Simulation summary

Y2ScRu2 (space group Immm); r²SCAN; ωp: 3.51 eV; rms band velocity at the Fermi level: 3.90 ×10⁵ m/s; λ × ρ0: 17.3 ×10⁻¹⁶ Ω m²; min. plasma freq.: 3.22 eV; plasma frequency along the direction where it is highest: 3.95 eV; product of bulk resistivity and mean free path (ρ0λ) along the optimal axis: 16.2 ×10⁻¹⁶ Ω m²
Y2Pt3Cu (space group P63/mmc); r²SCAN; ωp: 3.27 eV; rms band velocity at the Fermi level: 4.36 ×10⁵ m/s; λ × ρ0: 21.7 ×10⁻¹⁶ Ω m²; min. plasma freq.: 2.74 eV; plasma frequency along the direction where it is highest: 4.13 eV; product of bulk resistivity and mean free path (ρ0λ) along the optimal axis: 13.6 ×10⁻¹⁶ Ω m²
CaSc2Pd4Ge4 (space group Immm); r²SCAN; ωp: 2.87 eV; rms band velocity at the Fermi level: 4.37 ×10⁵ m/s; λ × ρ0: 28.2 ×10⁻¹⁶ Ω m²; min. plasma freq.: 2.26 eV; plasma frequency along the direction where it is highest: 3.71 eV; product of bulk resistivity and mean free path (ρ0λ) along the optimal axis: 18.3 ×10⁻¹⁶ Ω m²
Y2AlSb (space group Amm2); r²SCAN+rVV10; ωp: 3.56 eV; rms band velocity at the Fermi level: 4.89 ×10⁵ m/s; λ × ρ0: 19.4 ×10⁻¹⁶ Ω m²; min. plasma freq.: 2.05 eV; plasma frequency along the direction where it is highest: 5.17 eV; product of bulk resistivity and mean free path (ρ0λ) along the optimal axis: 9.18 ×10⁻¹⁶ Ω m²
CrMnIrSi (space group F-43m); r²SCAN; ωp: 1.68 eV; rms band velocity at the Fermi level: 1.80 ×10⁵ m/s; λ × ρ0: 41.0 ×10⁻¹⁶ Ω m²; transport spin polarisation: 100 %
Ti2Pt2GaAl (space group P-6m2); r²SCAN; ωp: 3.45 eV; rms band velocity at the Fermi level: 4.17 ×10⁵ m/s; λ × ρ0: 18.4 ×10⁻¹⁶ Ω m²; min. plasma freq.: 3.06 eV; plasma frequency along the direction where it is highest: 3.63 eV; product of bulk resistivity and mean free path (ρ0λ) along the optimal axis: 17.2 ×10⁻¹⁶ Ω m²
TiPdZn6 (space group Amm2); r²SCAN; ωp: 2.61 eV; rms band velocity at the Fermi level: 3.46 ×10⁵ m/s; λ × ρ0: 27.3 ×10⁻¹⁶ Ω m²; min. plasma freq.: 2.17 eV; plasma frequency along the direction where it is highest: 2.94 eV; product of bulk resistivity and mean free path (ρ0λ) along the optimal axis: 24.6 ×10⁻¹⁶ Ω m²
CaGaSi (space group P-6m2); r²SCAN; ωp: 4.51 eV; rms band velocity at the Fermi level: 7.58 ×10⁵ m/s; λ × ρ0: 18.6 ×10⁻¹⁶ Ω m²; min. plasma freq.: 3.55 eV; plasma frequency along the direction where it is highest: 4.93 eV; product of bulk resistivity and mean free path (ρ0λ) along the optimal axis: 15.8 ×10⁻¹⁶ Ω m²
Sr3YAg4 (space group P4/mmm); r²SCAN; ωp: 4.68 eV; rms band velocity at the Fermi level: 5.39 ×10⁵ m/s; λ × ρ0: 13.1 ×10⁻¹⁶ Ω m²; min. plasma freq.: 4.27 eV; plasma frequency along the direction where it is highest: 4.87 eV; product of bulk resistivity and mean free path (ρ0λ) along the optimal axis: 12.1 ×10⁻¹⁶ Ω m²
Ti6CoIn2 (space group P-62m); r²SCAN; ωp: 1.41 eV; rms band velocity at the Fermi level: 1.09 ×10⁵ m/s; λ × ρ0: 29.7 ×10⁻¹⁶ Ω m²; min. plasma freq.: 1.28 eV; plasma frequency along the direction where it is highest: 1.65 eV; product of bulk resistivity and mean free path (ρ0λ) along the optimal axis: 22.8 ×10⁻¹⁶ Ω m²
Cr4InAlC2 (space group P-6m2); r²SCAN; ωp: 2.25 eV; rms band velocity at the Fermi level: 2.37 ×10⁵ m/s; λ × ρ0: 26.7 ×10⁻¹⁶ Ω m²; min. plasma freq.: 0.98 eV; plasma frequency along the direction where it is highest: 2.67 eV; product of bulk resistivity and mean free path (ρ0λ) along the optimal axis: 19.4 ×10⁻¹⁶ Ω m²
Ti8Ga4C3N (space group P-3m1); r²SCAN; ωp: 3.39 eV; rms band velocity at the Fermi level: 4.17 ×10⁵ m/s; λ × ρ0: 19.1 ×10⁻¹⁶ Ω m²; min. plasma freq.: 1.61 eV; plasma frequency along the direction where it is highest: 3.99 eV; product of bulk resistivity and mean free path (ρ0λ) along the optimal axis: 13.8 ×10⁻¹⁶ Ω m²